Computed values

tetragonal Ni2CuZn3 (space group P4/mmm, #123) | DFT-r2SCAN | shear elastic modulus 51.7 GPa | elastic modulus (E) 140 GPa | ν 0.35 | calculated density 8.79 g/cm3 | modulus of hydrostatic compression 155 GPa | universal anisotropic index 5.9
monoclinic In(O2)F4 (space group C2/m, #12) | r2SCAN+rVV10 | shear elastic modulus 30.6 GPa | elastic modulus (E) 80.8 GPa | ν 0.32 | calculated density 4.41 g/cm3 | modulus of hydrostatic compression 72.8 GPa | universal anisotropic index 2.4
Nb2Se2S (space group P21/m) | r2SCAN+D4 | shear elastic modulus 46 GPa | elastic modulus (E) 117 GPa
triclinic Pb2Y2Bi4O11 (space group P1, #1) | r2SCAN+U | shear elastic modulus 22 GPa | elastic modulus (E) 58 GPa
cubic TiIrCuGa (space group F-43m, #216) | DFT-r2SCAN | shear elastic modulus 42.4 GPa | elastic modulus (E) 119 GPa | ν 0.40 | calculated density 11.1 g/cm3 | modulus of hydrostatic compression 196 GPa | universal anisotropic index 6.7
orthorhombic HfNbBi2 (space group Amm2, #38) | r2SCAN+D4 | shear elastic modulus 56 GPa | elastic modulus (E) 142 GPa
tetragonal Sc2ZrSnN (space group P4/mmm, #123) | DFT-r2SCAN | shear elastic modulus 54.3 GPa | elastic modulus (E) 143 GPa | ν 0.31 | calculated density 5.86 g/cm3 | modulus of hydrostatic compression 127 GPa | universal anisotropic index 0.32
TaO2Br (space group P6/mmm) | DFT-r2SCAN | shear elastic modulus 18 GPa | elastic modulus (E) 46 GPa
monoclinic Bi2O2(SO4) (space group C2/c, #15) | DFT-r2SCAN | shear elastic modulus 40.5 GPa | elastic modulus (E) 106 GPa | ν 0.31 | calculated density 7.68 g/cm3 | modulus of hydrostatic compression 90.9 GPa | universal anisotropic index 0.47
MoO2F2 (space group Cmcm) | DFT-r2SCAN | shear elastic modulus 24 GPa | elastic modulus (E) 56 GPa
monoclinic Sc2GeSi (space group P21/m, #11) | DFT-r2SCAN | shear elastic modulus 71.2 GPa | elastic modulus (E) 173 GPa | ν 0.22 | calculated density 4.27 g/cm3 | modulus of hydrostatic compression 102 GPa | universal anisotropic index 0.63
monoclinic CoNi3Ge4 (space group P21/m, #11) | DFT-r2SCAN | shear elastic modulus 74 GPa | elastic modulus (E) 192 GPa
LaAgNb2O7 (space group I-4m2) | DFT-r2SCAN | shear elastic modulus 30.4 GPa | elastic modulus (E) 83.4 GPa | ν 0.37 | calculated density 5.58 g/cm3 | modulus of hydrostatic compression 104 GPa | universal anisotropic index 11
trigonal Ba7AgGa5Se15 (space group P31c, #159) | r2SCAN+rVV10 | shear elastic modulus 15.1 GPa | elastic modulus (E) 39.5 GPa | ν 0.31 | calculated density 5.32 g/cm3 | modulus of hydrostatic compression 34.2 GPa | universal anisotropic index 0.46
triclinic Mg4HfN4 (space group P-1, #2) | DFT-r2SCAN | shear elastic modulus 62 GPa | elastic modulus (E) 157 GPa
orthorhombic K2MnS2 (space group Ibam, #72) | r2SCAN+rVV10 | shear elastic modulus 12.3 GPa | elastic modulus (E) 32.5 GPa | ν 0.32 | calculated density 2.51 g/cm3 | modulus of hydrostatic compression 30.4 GPa | universal anisotropic index 1.0
tetragonal HfGeSe (space group P4/nmm, #129) | DFT-r2SCAN | shear elastic modulus 78 GPa | elastic modulus (E) 191 GPa
orthorhombic MgTe2O5 (space group Pbcn, #60) | r2SCAN+rVV10 | shear elastic modulus 42 GPa | elastic modulus (E) 104 GPa
orthorhombic LiSr2Hg (space group Amm2, #38) | r2SCAN+rVV10 | shear elastic modulus 9 GPa | elastic modulus (E) 23 GPa
rhombohedral Bi6TeO12 (space group R-3, #148) | DFT-r2SCAN | shear elastic modulus 25.8 GPa | elastic modulus (E) 68.9 GPa | ν 0.34 | calculated density 8.79 g/cm3 | modulus of hydrostatic compression 66.9 GPa | universal anisotropic index 3.9
tetragonal Ba2TeSe (space group P4/mmm, #123) | r2SCAN+rVV10 | shear elastic modulus 20.8 GPa | elastic modulus (E) 52.2 GPa | ν 0.26 | calculated density 5.02 g/cm3 | modulus of hydrostatic compression 35.8 GPa | universal anisotropic index 1.3
rhombohedral ZnNiF6 (space group R-3, #148) | r2SCAN+U | shear elastic modulus 36.7 GPa | elastic modulus (E) 87.6 GPa | ν 0.20 | calculated density 4.47 g/cm3 | modulus of hydrostatic compression 43.5 GPa | universal anisotropic index 2.2
orthorhombic CaRh2Ga3 (space group Cmcm, #63) | DFT-r2SCAN | shear elastic modulus 39.9 GPa | elastic modulus (E) 105 GPa | ν 0.32 | calculated density 7.07 g/cm3 | modulus of hydrostatic compression 92.8 GPa | universal anisotropic index 0.89
hexagonal MoF4 (space group P63/m, #176) | r2SCAN+U+rVV10 | shear elastic modulus 18 GPa | elastic modulus (E) 44 GPa
tetragonal Sr2Ag4Ga3Al (space group P-4m2, #115) | DFT-r2SCAN | shear elastic modulus 24.2 GPa | elastic modulus (E) 64.3 GPa | ν 0.33 | calculated density 6.42 g/cm3 | modulus of hydrostatic compression 61.6 GPa | universal anisotropic index 0.49
YZn12 (space group I4/mmm) | DFT-r2SCAN | shear elastic modulus 61.3 GPa | elastic modulus (E) 151 GPa
Y2CuTe4 (space group Fd-3m) | r2SCAN+rVV10 | shear elastic modulus 14.7 GPa | elastic modulus (E) 40.2 GPa | ν 0.37 | calculated density 5.62 g/cm3 | modulus of hydrostatic compression 50.9 GPa | universal anisotropic index 0.02
C10H12Br10S8 (space group P-1) | r2SCAN+rVV10 | shear elastic modulus 5.4 GPa | elastic modulus (E) 14.1 GPa | ν 0.30 | calculated density 2.75 g/cm3 | modulus of hydrostatic compression 11.6 GPa | universal anisotropic index 4.1
monoclinic Y6C3Se2 (space group C2/m, #12) | DFT-r2SCAN | shear elastic modulus 58 GPa | elastic modulus (E) 142 GPa
triclinic Sc2S3 (space group P-1, #2) | DFT-r2SCAN | shear elastic modulus 41.5 GPa | elastic modulus (E) 102 GPa | ν 0.23 | calculated density 2.88 g/cm3 | modulus of hydrostatic compression 63.7 GPa | universal anisotropic index 0.05 [experimental value: Sc2S3 (Fddd): density = 2.91 g/cm³]
Zr2Ni3IrSi4 (space group P-4m2) | DFT-r2SCAN | shear elastic modulus 81.3 GPa | elastic modulus (E) 214 GPa | ν 0.32 | calculated density 7.88 g/cm3 | modulus of hydrostatic compression 192 GPa | universal anisotropic index 0.55
monoclinic Ni2GaGe (space group P21, #4) | r2SCAN+rVV10 | shear elastic modulus 57 GPa | elastic modulus (E) 154 GPa